Calculated properties

When RuCo4Ni3 in Pmm2, orthorhombic is calculated with DFT-r2SCAN (remark: doubtful), the unit-cell volume is 89.22 Å³, the number of atoms in the cell is 8 and the volume per atom is 11.15 Å³.